Simulation summary

| crystal | symmetry | method | result |
|---|---|---|---|
| Al2Se2Te | Immm, no. 71 | MACE-MPA-0 (machine-learned potential) | unit cell volume (10 atoms) 241.3 Å³ |
| YNi4P2 | P42/mnm, no. 136 | DFT (r2SCAN) | unit cell volume 178.2 Å³; number of atoms in the cell 14 |
| NbMoS4 | P-6m2 | rVV10 | cell volume (Z = 1) 115.7 Å³ |
| HfNb2S6 | P-31m | DFT-LDA | unit-cell volume 165.1 Å³; number of atoms in the cell 9; volume per atom 18.35 Å³ |
| W2RhCuAl8 | P312, no. 149 | MACE-MPA-0 (machine-learned potential) | unit cell volume 178.3 Å³; number of formula units Z 1 |
| In6SbAs5 | Cm, no. 8 | DFT (PBEsol) | unit cell volume (24 atoms) 710.3 Å³ |
| KLu3O5 | Pmn21, no. 31 | r2SCANh | cell volume V 261.0 Å³; number of atoms in the cell 18 |
| Hf15TiO32 | Cm, no. 8 | DFT (r2SCAN) | unit cell volume 944.6 Å³; number of formula units Z 2 |
| SrPd3P | Cm, no. 8 | DFT (r2SCAN) | unit cell volume (20 atoms) 378.4 Å³; volume per atom 18.92 Å³ |
| Pt3Ni4Sn | C2/m, no. 12 | DFT (PBEsol) | unit cell volume 211.7 Å³; number of formula units Z 2 |
| Ba2BiInS5 | Pnma | r2SCAN+rVV10 | unit cell volume 1008 Å³; number of atoms in the cell 36 |
| HfSnGe2O8 | C2/m | DFT (r2SCAN) | volume of the conventional unit cell (Z = 2) 259.6 Å³ |